- BNaO8S2 (P2/c, no. 13), vacant B site (Va_B): HSE06 hybrid DFT transition level ε(2-/3-) measured from the VBM 3.65 eV, transition level ε(2-/3-) measured down from the CBM 4.59 eV
- BrCuHgSe (Pmma, no. 51), vacant Cu site (Va_Cu): r²SCAN+rVV10 with HSE06 band edges (remark: further charges may be stable) transition level ε(0/-) measured from the VBM 0.18 eV, transition level ε(0/-) measured down from the CBM 1.64 eV
- Al2AsP (P-4m2, no. 115), vacant P site (Va_P): r²SCAN with HSE06 band edges (remark: further charges may be stable) transition level ε(3+/+) measured from the VBM 0.35 eV, transition level ε(3+/+) measured down from the CBM 1.57 eV, transition level ε(+/0) measured from the VBM 1.51 eV, transition level ε(+/0) measured down from the CBM 0.41 eV, transition level ε(0/-) measured from the VBM 1.61 eV, transition level ε(0/-) measured down from the CBM 0.31 eV
- In2Se3 (Cc, no. 9), N atom occupying a Se lattice site (N_Se), Wyckoff site 4a, x = 0.14, y = 0.27, z = 0.9: r²SCAN+rVV10 with HSE06 band edges (remark: further charges may be stable) transition level ε(0/-) measured from the VBM 0.38 eV, transition level ε(0/-) measured down from the CBM 1.10 eV
- rutile O2Sn, In-N pair (In_Sn–N_O): PBE0 transition level ε(3+/-) measured from the VBM 1.85 eV
- AsS3Sc (Pnma, no. 62), Mg atom occupying a Sc lattice site (Mg_Sc): DD-RSH-CAM transition level ε(+/-) measured from the VBM 0.70 eV, transition level ε(+/-) measured down from the CBM 1.11 eV
- wurtz-stannite Ag2CdS4Si, vacant S site (Va_S), Wyckoff site 2a, x = 0, y = 0.39, z = 0.87: DD-RSH-CAM transition level ε(2+/0) measured from the VBM 1.09 eV, transition level ε(2+/0) measured down from the CBM 1.65 eV, transition level ε(0/-) measured from the VBM 2.21 eV, transition level ε(0/-) measured down from the CBM 0.53 eV, transition level ε(-/2-) measured from the VBM 2.66 eV, transition level ε(-/2-) measured down from the CBM 0.08 eV
- Hg2BeTe3 (Cmc21), interstitial Hg: HSE06 hybrid DFT transition level ε(2+/+) measured from the VBM 0.35 eV, transition level ε(2+/+) measured down from the CBM 0.87 eV, transition level ε(+/0) measured from the VBM 0.53 eV, transition level ε(+/0) measured down from the CBM 0.69 eV
- Ge3O9Sb2 (P6_3/m, no. 176), vacant O site (Va_O): HSE06 hybrid DFT (remark: From another starting structure this defect rearranged the whole cell, so a lower form exists, its energies are upper limits, and its levels may be wrong) transition level ε(0/-) measured from the VBM 3.69 eV, transition level ε(0/-) measured down from the CBM 0.78 eV, transition level ε(-/2-) measured from the VBM 3.84 eV, transition level ε(-/2-) measured down from the CBM 0.64 eV
- orthorhombic Sb2Se3 (Pnma), Si on Sb's site, site 4c at 0.36 0.25 0.96: r²SCAN+rVV10 with HSE06 band edges transition level ε(+/-) measured from the VBM 0.96 eV, transition level ε(+/-) measured down from the CBM 0.45 eV
- clinopyroxene CaGe2MgO6, N atom occupying an O lattice site (N_O), Wyckoff position 8f (0.14, 0.03, 0.01): HSE06 hybrid DFT transition level ε(3+/+) measured from the VBM 0.79 eV, transition level ε(3+/+) measured down from the CBM 4.38 eV, transition level ε(+/0) measured from the VBM 1.90 eV, transition level ε(+/0) measured down from the CBM 3.27 eV, transition level ε(0/-) measured from the VBM 2.04 eV, transition level ε(0/-) measured down from the CBM 3.13 eV
- foordite Nb2O6Sn, F atom occupying an O lattice site (F_O), Wyckoff position 8f (0.14, 0.46, 0.93): r²SCAN with HSE06 band edges (remark: further charges may be stable) transition level ε(+/0) measured from the VBM 2.03 eV
- NO3PSr2 (Pnma, no. 62), C atom occupying an O lattice site (C_O), 8d site (0.23, 0.53, 0.33): r²SCAN with HSE06 band edges transition level ε(-/2-) measured from the VBM 3.13 eV, transition level ε(-/2-) measured down from the CBM 2.12 eV
- LaBiCu2O2Se2 (P4mm), Ni on Cu's site: r²SCAN with HSE06 band edges transition level ε(+/0) measured from the VBM 0.84 eV, transition level ε(+/0) measured down from the CBM 0.17 eV
- Al2Ge2O7 (C2/c, no. 15), Sb atom occupying a Ge lattice site (Sb_Ge): HSE06 hybrid DFT (remark: further charges may be stable) transition level ε(+/-) measured from the VBM 3.75 eV, transition level ε(+/-) measured down from the CBM 1.88 eV
- AgCu2PS4 (I-42m, no. 121), Cu interstitial (Cu_i): HSE06 hybrid DFT transition level ε(+/-) measured from the VBM 1.98 eV, transition level ε(+/-) measured down from the CBM 0.56 eV